Calculated properties

Ac₄AsSe₂S (#10) by r2SCAN+rVV10 -> energy above the convex hull 6 meV atom⁻¹, cohesion energy 5.50 eV atom⁻¹, density of states at the Fermi energy 0.39 per eV per atom, Sommerfeld constant without mass enhancement 7.44 mJ/(mol K²), density ρ 7.89 g/cm³, heat of formation with spin-orbit effects included -2.131 eV atom⁻¹
Ca₃PdGa₃Ge₂ (#189), +1% biaxial strain in the (0001) plane by PBEsol+DMFT -> Sommerfeld coefficient 7.281 mJ/(mol K²)
Mo2VSe2Te4 (P3m1), -1% biaxial strain in the (0001) plane by PBEsol+DMFT -> Sommerfeld coefficient 20.772 mJ/(mol K²)
CaAu₃In₃ (#59) by r2SCAN meta-GGA -> energy above the convex hull 9 meV atom⁻¹, cohesion energy 3.31 eV atom⁻¹, density of states at the Fermi energy 0.32 per eV per atom, Sommerfeld constant without mass enhancement 5.25 mJ/(mol K²), density ρ 10.12 g/cm³, heat of formation with spin-orbit effects included -0.526 eV atom⁻¹
VRu2Si (Fm-3m), at 7.5 GPa by PBEsol+DMFT (remark: not the ground state) -> Sommerfeld coefficient 13.644 mJ/(mol K²)
HfCd (#129) by r2SCAN meta-GGA -> energy above the convex hull 0.0 meV atom⁻¹, cohesion energy 3.81 eV atom⁻¹, density of states at the Fermi energy 0.50 per eV per atom, Sommerfeld constant without mass enhancement 2.38 mJ/(mol K²), density ρ 11.34 g/cm³, heat of formation with spin-orbit effects included -0.094 eV atom⁻¹
LaNi₂Si (#194) by r2SCAN meta-GGA -> energy above the convex hull 12 meV atom⁻¹, cohesion energy 5.13 eV atom⁻¹, density of states at the Fermi energy 0.58 per eV per atom, Sommerfeld constant without mass enhancement 5.48 mJ/(mol K²), density ρ 6.76 g/cm³
a-As₄₂Ge₁₃Se₄₅ by r2SCAN+rVV10 (remark: a learned potential made the glass) -> lattice vibrational entropy at 300 K 4.80 k_B per atom, E_ZPE 27.8 meV atom⁻¹
NaY₃Te₄ (#65) by r2SCAN+rVV10 -> energy above the convex hull 6 meV atom⁻¹, cohesion energy 4.59 eV atom⁻¹, density of states at the Fermi energy 0.38 per eV per atom, Sommerfeld constant without mass enhancement 7.12 mJ/(mol K²), density ρ 5.65 g/cm³, heat of formation with spin-orbit effects included -1.563 eV atom⁻¹
CaAl (Cmcm) by r2SCAN meta-GGA -> energy above the convex hull 25 meV atom⁻¹, cohesion energy 3.10 eV atom⁻¹, density of states at the Fermi energy 0.61 per eV per atom, Sommerfeld constant without mass enhancement 2.86 mJ/(mol K²), density ρ 2.16 g/cm³
HgZnGeS₄ (#82) by a learned potential, harmonic, at constant volume, on a structure that the potential relaxed and DFT didn't -> harmonic vibrational heat capacity at T = 298 K using a machine-learning force field (MLFF) 156.1 J/(mol K)
ZrFeP (Pnma) by PBEsol+DMFT -> Sommerfeld coefficient 7.425 mJ/(mol K²)
amorphous Fe78P12Ta10 by r2SCAN meta-GGA (remark: a learned potential made the glass) -> lattice vibrational entropy at 300 K 3.58 k_B per atom, E_ZPE 37.5 meV atom⁻¹
MgVRh₄Ga₂ (#123) by r2SCAN meta-GGA -> energy above the convex hull 0.0 meV atom⁻¹, cohesion energy 4.92 eV atom⁻¹, density of states at the Fermi energy 0.26 per eV per atom, Sommerfeld constant without mass enhancement 4.88 mJ/(mol K²), density ρ 9.45 g/cm³
WMoIrPt (#47) by r2SCAN meta-GGA -> energy above the convex hull 42 meV atom⁻¹, cohesion energy 6.88 eV atom⁻¹, density of states at the Fermi energy 0.51 per eV per atom, Sommerfeld constant without mass enhancement 4.76 mJ/(mol K²), density ρ 18.48 g/cm³, heat of formation with spin-orbit effects included -0.276 eV atom⁻¹
PdPtAuIn (Pmmm) by r2SCAN meta-GGA -> energy above the convex hull 0.0 meV atom⁻¹, cohesion energy 4.33 eV atom⁻¹, density of states at the Fermi energy 0.16 per eV per atom, Sommerfeld constant without mass enhancement 1.48 mJ/(mol K²), density ρ 15.27 g/cm³, heat of formation with spin-orbit effects included -0.424 eV atom⁻¹